Computed values

At the r2SCAN meta-GGA level, PdNi₃TiZr₂As₄ [Pm, monoclinic] shows a per-atom electron population of the occupied Pd(4d) states of 9.1, a mean energy of the filled palladium 4d states measured from the Fermi level of -4.08 eV, a per-atom electron population of the occupied As(4s) states of 1.6, a mean energy of the filled arsenic 4s states measured from the Fermi level of -12.19 eV, a per-atom electron population of the occupied As(4p) states of 3.8 and a mean energy of the filled arsenic 4p states measured from the Fermi level of -4.33 eV.